{"compound": "Sc4Ge2N", "space_group": "I4/mmm", "method": "r2SCAN meta-GGA", "saturation magnetic polarisation Js [T]": 0.063, "spin polarisation at the Fermi level [%]": 53}
{"compound": "UOs2", "space_group": "Fd-3m, cubic", "method": "r2SCAN meta-GGA", "saturation magnetic polarisation Js [T]": 0.44, "spin polarisation at the Fermi level [%]": 54}
{"compound": "MnZn15", "space_group": "P-6m2, hexagonal", "method": "r2SCAN meta-GGA", "saturation magnetic polarisation Js [T]": 0.18, "spin polarisation at the Fermi level [%]": -23}
{"compound": "Na4PaPu3S8", "space_group": "R-3m, rhombohedral", "method": "r2SCAN meta-GGA", "saturation magnetic polarisation Js [T]": 0.52, "spin polarisation at the Fermi level [%]": 100}
{"compound": "Mg5Ni6Al", "space_group": "Immm", "method": "r2SCAN meta-GGA", "saturation magnetic polarisation Js [T]": 0.12, "spin polarisation at the Fermi level [%]": 8}
{"compound": "W2Ni3Si", "space_group": "P6_3/mmc, hexagonal", "method": "r2SCAN meta-GGA", "saturation magnetic polarisation Js [T]": 0.25, "spin polarisation at the Fermi level [%]": -14}
{"compound": "BaSr12Ca3", "space_group": "P4/mmm, tetragonal", "method": "r2SCAN meta-GGA", "saturation magnetic polarisation Js [T]": 0.036, "spin polarisation at the Fermi level [%]": -22}
{"compound": "Ni3Rh", "space_group": "I4/mmm", "method": "r2SCAN meta-GGA", "saturation magnetic polarisation Js [T]": 0.84, "spin polarisation at the Fermi level [%]": -67}
{"compound": "K3Ce2PuSe6", "space_group": "C2/m, monoclinic", "method": "r2SCAN+rVV10", "saturation magnetic polarisation Js [T]": 0.22}
{"compound": "francisite-type BiCu3O2(SeO3)2Br", "method": "r2SCAN+rVV10", "saturation magnetic polarisation Js [T]": 0.16}
{"compound": "GaCrNbO6", "space_group": "P4_2nm, tetragonal", "method": "r2SCAN+U", "saturation magnetic polarisation Js [T]": 0.25}
{"compound": "triiron silicide", "space_group": "I4/mmm, tetragonal", "lab value": "Fe3Si (Fm-3m): saturation magnetisation 1.24 T", "method": "r2SCAN meta-GGA", "saturation magnetic polarisation Js [T]": 1.87, "spin polarisation at the Fermi level [%]": -25}
{"compound": "Cs2LiPdF6", "space_group": "C2/m", "method": "r2SCAN meta-GGA", "saturation magnetic polarisation Js [T]": 0.066}
{"compound": "Ti3Cu4Zn", "space_group": "P4/mmm, tetragonal", "method": "r2SCAN meta-GGA", "saturation magnetic polarisation Js [T]": 0.25, "spin polarisation at the Fermi level [%]": 26}
{"compound": "RhPd5", "space_group": "Cmmm, orthorhombic", "method": "r2SCAN meta-GGA", "saturation magnetic polarisation Js [T]": 0.45, "spin polarisation at the Fermi level [%]": -63}
{"compound": "CuMgGeO4", "space_group": "Imma", "method": "r2SCAN meta-GGA", "saturation magnetic polarisation Js [T]": 0.16}
{"compound": "Sr2Eu2Bi2O", "space_group": "I4/mmm, tetragonal", "method": "r2SCAN+rVV10", "saturation magnetic polarisation Js [T]": 0.78, "spin polarisation at the Fermi level [%]": 99}
{"compound": "Na2MnUSe4", "space_group": "P2/m, monoclinic", "method": "r2SCAN meta-GGA", "saturation magnetic polarisation Js [T]": 0.42}
{"compound": "Mg2SnVO6", "space_group": "P1, triclinic", "method": "r2SCAN+U", "saturation magnetic polarisation Js [T]": 0.11}
{"compound": "Pb2InNpBr8", "space_group": "P2/m, monoclinic", "method": "r2SCAN+U", "saturation magnetic polarisation Js [T]": 0.10}
{"compound": "CeGdO2S", "space_group": "P3m1, trigonal", "method": "r2SCAN meta-GGA", "saturation magnetic polarisation Js [T]": 0.77}
{"compound": "VMnRuRh", "space_group": "F-43m, cubic", "method": "r2SCAN meta-GGA", "saturation magnetic polarisation Js [T]": 1.05, "spin polarisation at the Fermi level [%]": 0.0}
{"compound": "Mn3Pd4Ga", "space_group": "I4/mmm, tetragonal", "method": "r2SCAN meta-GGA", "saturation magnetic polarisation Js [T]": 0.46, "spin polarisation at the Fermi level [%]": 30}
{"compound": "LiV3O3F7", "space_group": "P1, triclinic", "method": "r2SCAN+U", "saturation magnetic polarisation Js [T]": 0.070}